DFT results

Nb5Cr4Fe in P4/mmm was studied in r2SCAN, where its magnetic Curie temperature equals 504 K and its mean-field transition temperature T<sub>MF</sub> equals 628 K.

CsRbAu2O4 in Amm2 (at 1 GPa) was studied in PBEsol, where its softest optical mode frequency at q = 0 (negative if unstable) equals 57.80 1/cm.